Q: What does DFT (r2SCAN) give for MgMnIn<sub>4</sub>S<sub>8</sub> (space group R3m)?
A: The isochoric heat capacity (50 K) is 84 J/(mol K), the isochoric heat capacity (100 K) is 192 J/(mol K), the isochoric heat capacity (200 K) is 290 J/(mol K), the isochoric heat capacity (298 K) is 319 J/(mol K), the isochoric heat capacity (600 K) is 342 J/(mol K) and the isochoric heat capacity (1000 K) is 346 J/(mol K).